Computed values

compound	method	result
SiO$_{2}$(10$\bar{1}$0) (P3$_{2}$21)/TiO$_{2}$(110) (P4$_{2}$/mnm) stack, coincidence cell 3	r2SCAN+rVV10	shortest interatomic distance across the interface 1.62 angstrom
Ir(110) (Fm$\bar{3}$m)/TmNiSb(110) (F$\bar{4}$3m) stack	r2SCAN+rVV10	shortest interatomic distance across the interface 2.45 angstrom; interfacial dipole 1.36 eV
Ir$_{3}$Ge$_{7}$(100) (Im$\bar{3}$m)/YSi$_{2}$(001) (I4$_{1}$/amd) stack	r2SCAN+rVV10	shortest interatomic distance across the interface 2.46 angstrom
Fm-3m Cu(100) on P-4m2 Ga2AsP(100) [zincblende (110)], fit 2	r2SCAN+rVV10	shortest interatomic distance across the interface 2.27 angstrom; interfacial dipole -0.0654 eV
BaS(100) (Fm$\bar{3}$m)/Si(111) (Fd$\bar{3}$m) stack	r2SCAN+rVV10	shortest interatomic distance across the interface 2.28 angstrom
CdSnP$_{2}$(100) (I$\bar{4}$2d)/CdS(100) (F$\bar{4}$3m) stack, coincidence cell 2	r2SCAN+rVV10	shortest interatomic distance across the interface 2.49 angstrom
TiIr$_{3}$(100) (Pm$\bar{3}$m)/PbSe(100) (Fm$\bar{3}$m) stack	r2SCAN+rVV10	shortest interatomic distance across the interface 2.47 angstrom
SiO$_{2}$(100) (I$\bar{4}$2d)/SnF$_{3}$(110) (Fm$\bar{3}$m) stack	r2SCAN+rVV10	shortest interatomic distance across the interface 1.58 angstrom
NdPdBi(110) (F$\bar{4}$3m)/C(110) (Fd$\bar{3}$m) stack	r2SCAN+rVV10	shortest interatomic distance across the interface 2.15 angstrom
InGaO$_{3}$(0001) (P6$_{3}$/mmc)/Si$_{2}$N$_{2}$O(100) (Cmc2$_{1}$) stack	r2SCAN+rVV10	shortest interatomic distance across the interface 1.69 angstrom
Ba$_{2}$In$_{2}$O$_{5}$(100) (Ima2)/InGaSb$_{2}$(112) (P$\bar{4}$m2) [zincblende (110)] stack	r2SCAN+rVV10	shortest interatomic distance across the interface 1.82 angstrom
HfO$_{2}$(110) (Pca2$_{1}$)/SiO$_{2}$(100) (I$\bar{4}$2d) stack, coincidence cell 2	r2SCAN+rVV10	shortest interatomic distance across the interface 1.62 angstrom
Ni$_{3}$C(11$\bar{2}$3) (R$\bar{3}$c)/FeAs$_{2}$(010) (Pnnm) stack	r2SCAN+rVV10	shortest interatomic distance across the interface 2.18 angstrom; interfacial dipole 0.19 eV
V$_{2}$B$_{3}$(010) (Cmcm)/MgO(100) (Fm$\bar{3}$m) stack, coincidence cell 2	r2SCAN+rVV10	shortest interatomic distance across the interface 2.37 angstrom; interfacial dipole 2.33 eV
In(110) (I4/mmm)/AlN(10$\bar{1}$0) (P6$_{3}$mc) stack, coincidence cell 2	r2SCAN+rVV10	shortest interatomic distance across the interface 2.26 angstrom; interfacial dipole 0.212 eV
Fm-3m Ag(111) on R-3m RbNdSe2(0001)	r2SCAN+rVV10	shortest interatomic distance across the interface 3.49 angstrom; interfacial dipole 2.33 eV
FeAl$_{3}$Si$_{2}$(001) (Pbcn)/Zn$_{2}$SnO$_{4}$(001) (Imma) [spinel (100)] stack	r2SCAN+rVV10	shortest interatomic distance across the interface 1.76 angstrom; interfacial dipole 0.685 eV
Al(111) (Fm$\bar{3}$m)/LaNi$_{2}$(111) (Fd$\bar{3}$m) stack	r2SCAN+rVV10	shortest interatomic distance across the interface 2.41 angstrom
Co$_{2}$Si(100) (Pnma)/YCuO$_{2}$(10$\bar{1}$0) (P6$_{3}$/mmc) stack	r2SCAN+rVV10	shortest interatomic distance across the interface 1.85 angstrom; interfacial dipole 0.461 eV
Ni$_{3}$S$_{2}$(10$\bar{1}$1) (R32)/CaF$_{2}$(111) (Fm$\bar{3}$m) stack, coincidence cell 2	r2SCAN+rVV10	shortest interatomic distance across the interface 2.32 angstrom; interfacial dipole 0.546 eV
CuRhO$_{2}$(10$\bar{1}$4) (R$\bar{3}$m)/Ag$_{2}$MoO$_{4}$(110) (Fd$\bar{3}$m) stack	r2SCAN+rVV10	shortest interatomic distance across the interface 1.79 angstrom
LaOCl(001) (P4/nmm)/Cu$_{2}$O(110) (Pn$\bar{3}$m) stack	r2SCAN+rVV10	shortest interatomic distance across the interface 2.20 angstrom; interfacial dipole -0.904 eV
Ac(110) (Fm$\bar{3}$m)/SrZrO$_{3}$(100) (Pm$\bar{3}$m) stack, coincidence cell 4	r2SCAN+rVV10	shortest interatomic distance across the interface 2.57 angstrom; interfacial dipole 1.35 eV
HfH$_{2}$(101) (I4/mmm)/GeTe(100) (Fm$\bar{3}$m) stack	r2SCAN+rVV10	shortest interatomic distance across the interface 2.32 angstrom; interfacial dipole -0.538 eV